DFT results

| Crystal | Symmetry | Functional | Result |
|---|---|---|---|
| C4 Hf2 Si1 Zr1 | No. 160 | DFT (r2SCAN) | volume of the unit cell (hexagonal axes) 278.3 Å³; number of atoms in the cell 24 |
| Li3Sb | Fm-3m | DFT (r2SCAN) | volume of the unit cell (16 atoms) 281.8 Å³ |
| Hf1 In1 Pd2 | No. 123 | DFT (LDA) | volume of the unit cell 69.00 Å³; number of formula units Z 1 |
| Hf1 O3 Yb1 | No. 62 | DFT (r2SCAN) | volume of the unit cell 254.0 Å³; number of formula units Z 4; volume per atom 12.70 Å³ |
| Al1 Ga1 P2 | No. 156 | GFN1-xTB (tight binding) | volume of the unit cell 175.5 Å³; number of atoms in the cell 8 |
| Ga1 Te3 W1 | No. 143 | r²SCAN+D4 | volume of the unit cell 1730 Å³; number of atoms in the cell 60; volume per atom 28.84 Å³ |
| F5 Ge1 K1 Mn1 | No. 15 | r²SCAN+U | volume of the unit cell (32 atoms) 539.8 Å³ |
| Ga2 In1 Ti1 | No. 123 | DFT (LDA) | volume of the unit cell 66.54 Å³; number of formula units Z 1 |
| Al1 Ga1 Pb1 Te4 | No. 125 | hybrid DFT (HSE06) | volume of the unit cell 452.0 Å³; number of formula units Z 2; volume per atom 32.29 Å³ |
| HfTi2MoSi4 | Pmm2 | DFT (PBE) | volume of the unit cell 124.8 Å³; number of atoms in the cell 8 |
| La1 P1 Zn5 | No. 123 | optB88-vdW | volume of the unit cell 147.4 Å³; number of atoms in the cell 7; volume per atom 21.06 Å³ |
| Al2 As3 Ga1 | No. 156 | DFT (PBEsol) | volume of the unit cell (6 atoms) 137.2 Å³ |
| Cl6 Ir1 Li1 Rb1 | No. 149 | DFT (r2SCAN) | volume of the unit cell (Z = 1) 254.8 Å³ |
| O6 Pb1 Sn1 Ti1 Zr1 | No. 25 | SevenNet-l3i5 (machine-learned potential) | volume of the unit cell 145.3 Å³; number of formula units Z 1 |
| zinc-blende BP | No. 216 | PET-OMAD-S+D3(BJ) (machine-learned potential) | volume of the unit cell (8 atoms) 90.26 Å³ |
| Co1 O6 Rb4 V1 | No. 38 | PBE+U | volume of the unit cell 425.5 Å³; number of formula units Z 2 |
| B1 PbTe | - | DFT (PBE) | volume of the unit cell (Z = 4) 281.7 Å³ |
| Cl3 Ge1 Rb1 | No. 160 | DFT (r2SCAN) | volume of the unit cell (hexagonal axes) 479.2 Å³; number of atoms in the cell 15 |
| As2 Ba3 Mn2 Te2 | No. 166 | r²SCAN+rVV10 | volume of the unit cell (hexagonal axes) 875.9 Å³; number of formula units Z 3; volume per atom 32.44 Å³ |
| Ca1 F6 Mn1 Na1 | No. 15 | PBE+U | volume of the unit cell 511.6 Å³; number of atoms in the cell 36 |
| Bi1 O5 Sc1 Si1 | No. 14 | DFT (r2SCAN) | volume of the unit cell 429.4 Å³; number of formula units Z 4; volume per atom 13.42 Å³ |
| In17 Mn1 Mo3 O36 | No. 1 | DFT (r2SCAN) | volume of the unit cell (Z = 1) 696.0 Å³ |
| wurtzite ZnSe | No. 186 | PBEsol+D3 | volume of the unit cell 89.26 Å³; number of formula units Z 2 |
| B3 Lu2 | No. 166 | DFT (r2SCAN) | volume of the unit cell (hexagonal axes) 385.2 Å³; number of formula units Z 6 |